Computed values

Within DFT (r2SCAN), cubic Fe5Al3 (Im-3m, #229) is found to have a cell volume of 199.7 Å³ and a number of atoms in the cell of 16.
Within Tersoff (force field), orthorhombic GeSi7 (Pmm2, #25) is found to have a cell volume of 162.7 Å³, a number of formula units Z of 1 and a volume per atom of 20.33 Å³.
Within DFT (r2SCAN), CuGaBr4 (I-4) is found to have a cell volume of 357.0 Å³ and a number of atoms in the cell of 12.
Pd5Ag3 (Cmmm) was studied in DFT (PBEsol), where its cell volume equals 244.1 Å³ and its number of atoms in the cell equals 16.